Simulation summary

When Mg15Ag (P-6m2, hexagonal) is calculated with r²SCAN, the volume of the unit cell is 349.4 Å³ and the number of atoms in the cell is 16.

When AlGa2B3N6 (Cm, monoclinic) is calculated with PET-MAD-S 1.6 (machine-learned potential), the volume of the unit cell (24 atoms) is 202.2 Å³.

When Li3Hg2In3Se3S5 (P1, triclinic) is calculated with HISS, the volume of the unit cell (16 atoms) is 390.4 Å³.

When NbRu8 (I4/mmm, tetragonal) is calculated with SevenNet-0 (machine-learned potential), the volume of the unit cell (18 atoms) is 262.0 Å³ and the volume per atom is 14.55 Å³.

When LaAuO2 (P2/c, monoclinic) is calculated with r²SCAN, the volume of the unit cell is 146.2 Å³ and the number of atoms in the cell is 8.

We ran PET-OMat-S (machine-learned potential) on Rb2Na2STe (P4mm) and found that its volume of the unit cell is 201.0 Å³, its number of formula units Z is 1 and its volume per atom is 33.50 Å³.

We ran GGA-PBEsol on W5SiN6 (P3m1) and found that its volume of the unit cell (12 atoms) is 133.7 Å³.

When Ra28In24OSe19 (Cm, monoclinic) is calculated with r2SCAN+rVV10, the volume of the unit cell is 5214 Å³ and the number of formula units Z is 2.

We ran GGA-PBEsol on YbMn2Ge2 (I4/mmm, tetragonal) (remark: not the ground state) and found that its volume of the unit cell is 161.1 Å³, its number of atoms in the cell is 10 and its volume per atom is 16.11 Å³.

We ran r²SCAN on VNi2Si2 (I4/mmm, tetragonal) and found that its volume of the unit cell is 122.5 Å³, its number of atoms in the cell is 10 and its volume per atom is 12.25 Å³.

When ZnWN2 (P3m1) is calculated with HSE, the volume of the unit cell is 125.6 Å³ and the number of formula units Z is 3.

We ran r²SCAN on SrNiGaGe2 (I4mm) and found that its volume of the unit cell (10 atoms) is 190.6 Å³.